SrCrRhP2 (I-4m2, #119) was studied in DFT (r2SCAN), where its unit cell volume (10 atoms) equals 185.2 Å³ and its volume per atom equals 18.52 Å³. Within DFT (PBEsol), ScBN2 (P3m1) is found to have a cell volume V (Z = 1) of 39.97 Å³ and a volume per atom of 9.992 Å³. Cs12Ag6Bi5ICl36 (C2/m, #12) was studied in HSEsol, where its unit-cell volume equals 3707 Å³ and its number of formula units Z equals 2. BaSr2Ca3Mg6 (C2/m) was studied in HISS+SOC, where its unit cell volume equals 855.5 Å³ and its number of formula units Z equals 2. Within DFT (PBEsol), potassium cyanamide (K2CN2) (C2/m, #12) is found to have a cell volume (Z = 2) of 176.6 Å³ and a volume per atom of 17.66 Å³. BaSrTiSnO6 (F-43m, #216) was studied in rigid-ion Morse (force field), where its unit cell volume (Z = 4) equals 523.2 Å³. Within DFT-LDA, Al2STe2 (Imm2, #44) is found to have a conventional cell volume (10 atoms) of 273.1 Å³ and a volume per atom of 27.31 Å³. Nb7V8SiO32 (P1, #1) was studied in r2SCAN+U, where its unit cell volume equals 505.0 Å³ and its number of atoms in the cell equals 48. Within DFT (PBE), CdZn3S4 (P3m1, #156) is found to have a volume of the conventional unit cell of 172.5 Å³ and a number of atoms in the cell of 8. Within DFT (r2SCAN), Ag15Pt2Ir15S32 (P2/m, #10) is found to have a unit cell volume (Z = 1) of 1249 Å³. Within DFT (PBEsol), WTiO4 (Cmmm, #65) is found to have a unit cell volume of 128.6 Å³ and a number of formula units Z of 2. Within DFT (r2SCAN), Bi2Te2SeS (P-1, #2) is found to have a conventional cell volume (12 atoms) of 385.2 Å³ and a volume per atom of 32.10 Å³.